First-principles data

## Ti6VZn5 (space group Cmmm)
r²SCAN results
conventional cell volume (Z = 2): 370.6 Å³
volume per atom: 15.44 Å³

## B4 MgSe
PBEsol results
cell volume V (Z = 2): 104.6 Å³

## HfAu4Al3 (space group P4/mmm)
PET-OMat-S (machine-learned potential) results
cell volume V (8 atoms): 138.4 Å³

## MnTe (space group F-43m)
PET-OMat-S (machine-learned potential) results
volume of the conventional unit cell (8 atoms): 260.0 Å³

## AuZn5 (space group P4/mmm)
PBEsol results
unit-cell volume: 87.60 Å³
number of atoms in the cell: 6
volume per atom: 14.60 Å³

## AgNO3 (space group R3m)
PBE results
conventional cell volume (hexagonal axes): 200.4 Å³
number of atoms in the cell: 15
volume per atom: 13.36 Å³

## CdHgAsBr (space group Pmma)
r2SCAN+D3(BJ) results
cell volume: 490.2 Å³
number of atoms in the cell: 16

## Cu17Mg7O24 (space group Pmm2)
r2SCAN+U results
cell volume (48 atoms): 476.2 Å³

## rock salt LiCl (space group Fm-3m)
PBE+D4 results
cell volume V (8 atoms): 131.3 Å³

## WCo2B4 (space group Immm)
LDA results
cell volume (14 atoms): 111.1 Å³

## GaNbO2 (space group P21)
r²SCAN results
volume of the unit cell (80 atoms): 1154 Å³

## AuAg3Sn4 (space group P2/m)
SevenNet-l3i5 (machine-learned potential) results
unit cell volume (8 atoms): 191.5 Å³

## In4PSb3 (space group R3m)
PET-OMAD-S (machine-learned potential) results
unit-cell volume (hexagonal axes): 771.8 Å³
number of formula units Z: 3

## Cd3Te2Se (space group Cc)
r²SCAN results
unit cell volume: 791.8 Å³
number of formula units Z: 4
volume per atom: 32.99 Å³

## 1T-PtSe2 (space group P-3m1)
r2SCAN+rVV10 results
remark: doubtful: it relaxed to a cell whose proportions differ from the given one's by over 8%
unit cell volume (3 atoms): 63.68 Å³

## Ag3Ni (space group P4/mmm)
PBEsol results
conventional cell volume (4 atoms): 60.07 Å³
volume per atom: 15.02 Å³

## Nb2O5 (space group Pmm2)
MACE-MPA-0 (machine-learned potential) results
unit-cell volume: 183.9 Å³
number of formula units Z: 2

## TaAlC2 (space group R-3m)
PBEsol results
unit-cell volume (hexagonal axes, Z = 3): 123.8 Å³

## Ag4NiAu (space group P4/mmm)
GAM results
unit cell volume (Z = 1): 106.1 Å³

## NiAl4 (space group P3121)
r²SCAN results
unit cell volume (15 atoms): 233.7 Å³

## Na3As (space group P63/mmc)
LDA results
unit cell volume: 186.8 Å³
number of atoms in the cell: 8

## BiScSiO5 (space group P21/c)
r²SCAN results
unit cell volume (32 atoms): 429.4 Å³

## chalcopyrite Al0.5Ga0.5N
PBEsol results
unit cell volume: 174.6 Å³
number of atoms in the cell: 16

## Ge3AsP2 (space group C2/m)
r2SCAN+D3(BJ) results
unit cell volume (24 atoms): 529.6 Å³
volume per atom: 22.07 Å³

## Th3Pt3As4 (space group P3m1)
r2SCAN+rVV10 results
unit cell volume: 226.8 Å³
number of atoms in the cell: 10

## BaMg2As2 (space group Fddd)
PET-OMAD-S (machine-learned potential) results
unit cell volume (40 atoms): 1082 Å³

## KGaPH (space group P3m1)
r²SCAN results
conventional cell volume: 79.52 Å³
number of formula units Z: 1

## Li3Mn2TaO6 (space group Fddd)
r2SCAN+U results
cell volume (96 atoms): 949.4 Å³

## SrAl2HfO6 (space group P4/mmm)
PBE results
volume of the unit cell: 103.1 Å³
number of atoms in the cell: 10

## ordered In0.4Ga0.6Sb (space group R3m)
r²SCAN results
cell volume (hexagonal axes): 942.1 Å³
number of atoms in the cell: 30
volume per atom: 31.40 Å³

## BaCu3Si (space group P4/nmm)
PBEsol results
unit-cell volume: 183.3 Å³
number of atoms in the cell: 10

## ordered Hf0.5Zr0.5O2 (space group Cmmm)
LDA results
volume of the conventional unit cell (12 atoms): 147.7 Å³
volume per atom: 12.31 Å³